Calculated properties

According to r2SCAN, Sr2Pt4As2P (I-4m2) has a hull distance of 21 meV per atom, a cohesive energy (E<sub>coh</sub>) of 4.91 eV atom⁻¹, a DOS(E<sub>F</sub>) of 0.63 per eV per atom, a bare Sommerfeld coefficient of 13.32 mJ/(mol K²), a D<sub>calc</sub> of 10.54 g/cc and a formation energy with SOC of -0.935 eV atom⁻¹. At the r2SCAN+rVV10, harmonic level, AgPtAsS<sub>2</sub> (Cmc2<sub>1</sub>) shows an edge wavenumber ratio ν<sub>high</sub>/ν<sub>low</sub> for the first gap in the r2SCAN lattice vibration spectrum (1 in the absence of a gap) of 1.09, a r2SCAN ZPE of 37.0 meV per atom and a r²SCAN-calculated S<sub>vib</sub> at 298 K of 161.0 J/(mol K). According to r2SCAN, Ca2TaIr4Si3 (P-4m2) has a hull distance of 17 meV per atom, a cohesive energy (E<sub>coh</sub>) of 6.36 eV atom⁻¹, a DOS(E<sub>F</sub>) of 0.61 per eV per atom, a bare Sommerfeld coefficient of 14.3 mJ/(mol K²), a D<sub>calc</sub> of 10.57 g/cc and a formation energy with SOC of -0.893 eV atom⁻¹. According to r2SCAN+rVV10, Ba<sub>2</sub>ScGaS<sub>5</sub> (Cmc2<sub>1</sub>) has a phonon entropy at 50 K of 31.5 J/(mol K), a phonon entropy at 100 K of 95.4 J/(mol K), a phonon entropy at 200 K of 207.9 J/(mol K), a phonon entropy at 298 K of 287.1 J/(mol K), a phonon entropy at 600 K of 437.4 J/(mol K) and a phonon entropy at 1000 K of 550.8 J/(mol K). According to PBEsol+DMFT, Rh<sub>3</sub>Ge<sub>2</sub> (P-3m1) has a coefficient of the T-linear term in the electronic heat capacity of 3.615 mJ/(mol K²). At the r2SCAN level, LaCuAu<sub>4</sub>Ga<sub>2</sub> (R-3m) shows a hull distance of 70 meV per atom, a cohesive energy (E<sub>coh</sub>) of 3.84 eV atom⁻¹, a DOS(E<sub>F</sub>) of 0.34 per eV per atom, a bare Sommerfeld coefficient of 6.48 mJ/(mol K²), a D<sub>calc</sub> of 12.29 g/cc and a formation energy with SOC of -0.450 eV atom⁻¹. According to r2SCAN, La<sub>2</sub>Rh<sub>3</sub>InGe<sub>4</sub> (P-4m2) has a hull distance of 62 meV per atom, a cohesive energy (E<sub>coh</sub>) of 5.02 eV atom⁻¹, a DOS(E<sub>F</sub>) of 0.51 per eV per atom, a bare Sommerfeld coefficient of 12.0 mJ/(mol K²) and a D<sub>calc</sub> of 8.37 g/cc. According to PBEsol+DMFT, the (001) surface plane of NbNi<sub>4</sub>P<sub>2</sub> (P4<sub>2</sub>/mnm) (thickness t = 5.3 Å) has a coefficient of the T-linear term in the electronic heat capacity of 22.330 mJ/(mol K²). At the r2SCAN level, MnAu<sub>6</sub>Al<sub>2</sub> (C2/m) shows a hull distance of 4 meV per atom, a cohesive energy (E<sub>coh</sub>) of 3.75 eV atom⁻¹, a DOS(E<sub>F</sub>) of 0.25 per eV per atom, a bare Sommerfeld coefficient of 5.31 mJ/(mol K²), a D<sub>calc</sub> of 14.38 g/cc and a formation energy with SOC of -0.328 eV atom⁻¹. According to r2SCAN, CrIrAl5 (P4/mmm) has a hull distance of 81 meV per atom, a cohesive energy (E<sub>coh</sub>) of 4.52 eV atom⁻¹, a DOS(E<sub>F</sub>) of 0.36 per eV per atom, a bare Sommerfeld coefficient of 6.02 mJ/(mol K²), a D<sub>calc</sub> of 5.65 g/cc and a formation energy with SOC of -0.429 eV atom⁻¹. According to r2SCAN, melilite-type Sr<sub>2</sub>ZnGe<sub>2</sub>O<sub>7</sub> has a constant-volume heat capacity at 50 K of 53 J/(mol K), a constant-volume heat capacity at 100 K of 118 J/(mol K), a constant-volume heat capacity at 200 K of 192 J/(mol K), a constant-volume heat capacity at 298 K of 232 J/(mol K), a constant-volume heat capacity at 600 K of 277 J/(mol K) and a constant-volume heat capacity at 1000 K of 290 J/(mol K). According to r2SCAN, Zr<sub>3</sub>Ir<sub>2</sub>AuAl<sub>3</sub> (P-62m) has a hull distance of 54 meV per atom, a cohesive energy (E<sub>coh</sub>) of 5.95 eV atom⁻¹, a DOS(E<sub>F</sub>) of 0.33 per eV per atom, a bare Sommerfeld coefficient of 7.11 mJ/(mol K²), a D<sub>calc</sub> of 9.74 g/cc and a formation energy with SOC of -0.904 eV atom⁻¹. At the r2SCAN+rVV10 level, orthorhombic CuGeO<sub>3</sub> shows a constant-volume heat capacity at 50 K of 15.5 J/(mol K), a constant-volume heat capacity at 100 K of 39.0 J/(mol K), a constant-volume heat capacity at 200 K of 71.5 J/(mol K), a constant-volume heat capacity at 298 K of 91.0 J/(mol K), a constant-volume heat capacity at 600 K of 113.5 J/(mol K) and a constant-volume heat capacity at 1000 K of 120.5 J/(mol K). At the PBEsol+DMFT level, the (001) surface plane of IrCo (Pnma) (thickness t = 10.3 Å) shows a coefficient of the T-linear term in the electronic heat capacity of 24.70 mJ/(mol K²). At the r2SCAN level, Mn<sub>2</sub>TaAl (Fm-3m) shows a hull distance of 24 meV per atom, a cohesive energy (E<sub>coh</sub>) of 4.72 eV atom⁻¹, a DOS(E<sub>F</sub>) of 0.55 per eV per atom, a bare Sommerfeld coefficient of 5.20 mJ/(mol K²), a D<sub>calc</sub> of 9.10 g/cc and a formation energy with SOC of -0.219 eV atom⁻¹. At the PBEsol+DMFT level, La<sub>3</sub>VSb<sub>5</sub> (P6<sub>3</sub>/mcm) shows a coefficient of the T-linear term in the electronic heat capacity of 78.579 mJ/(mol K²). At the r2SCAN level, Ba<sub>2</sub>PdZn<sub>4</sub>Ga<sub>3</sub> (P-4m2) shows a hull distance of 63 meV per atom, a cohesive energy (E<sub>coh</sub>) of 2.66 eV atom⁻¹, a DOS(E<sub>F</sub>) of 0.45 per eV per atom, a bare Sommerfeld coefficient of 10.5 mJ/(mol K²) and a D<sub>calc</sub> of 6.52 g/cc. At the PBEsol+DMFT level, FePd<sub>2</sub>SeS (Ima2) shows a coefficient of the T-linear term in the electronic heat capacity of 8.200 mJ/(mol K²). At the PBEsol+DMFT level, CrN (P-6m2) (keeping the MoN lattice) shows a coefficient of the T-linear term in the electronic heat capacity of 11.602 mJ/(mol K²). At the r2SCAN level, K3BiO3 (I-43m) shows a phonon entropy at 50 K of 30.8 J/(mol K), a phonon entropy at 100 K of 82.6 J/(mol K), a phonon entropy at 200 K of 165.9 J/(mol K), a phonon entropy at 298 K of 225.4 J/(mol K), a phonon entropy at 600 K of 339.5 J/(mol K) and a phonon entropy at 1000 K of 427.0 J/(mol K). According to r2SCAN, LaHfZrN<sub>3</sub> (P2<sub>1</sub>/m) has a hull distance of 79 meV per atom, a cohesive energy (E<sub>coh</sub>) of 6.81 eV atom⁻¹, a DOS(E<sub>F</sub>) of 0.33 per eV per atom, a bare Sommerfeld coefficient of 4.62 mJ/(mol K²), a D<sub>calc</sub> of 8.94 g/cc and a formation energy with SOC of -1.757 eV atom⁻¹. According to PBEsol+DMFT, Sr2TiRuO6 (P4/mmm) (P4/mmm order with 33% unlike pairs) has a coefficient of the T-linear term in the electronic heat capacity of 19.92 mJ/(mol K²). At the PBEsol+DMFT level, Ta<sub>7</sub>Co (Pm-3) (+1.5% (001) biaxial strain) shows a coefficient of the T-linear term in the electronic heat capacity of 21.656 mJ/(mol K²). At the PBEsol+DMFT level, ZrRh3 (Pm-3m) (on the lattice of TiRh3) shows a coefficient of the T-linear term in the electronic heat capacity of 7.812 mJ/(mol K²).